Calculated properties

* MgPd2 [I4/mmm]: r2SCAN net moment 0.00 μB/formula unit
* α-Ta5Si3: r2SCAN+rVV10 net moment 0.00 μB/formula unit
* GaTeI [Pnnm]: r2SCAN+rVV10 net moment 0.00 μB/formula unit
* V5O4(PO4)2 [P-1]: r2SCAN+rVV10 net moment 0.00 μB/formula unit
* MgGa2Se4 [I-4]: HSE06 net moment 0.00 μB/formula unit
* PuO [R-3m]: PBEsol net moment 0.00 μB/formula unit
* ZnSnSbP [Cc]: r2SCAN net moment 0.00 μB/formula unit
* elpasolite Rb2KFeF6: PBE0 net moment 0.00 μB/formula unit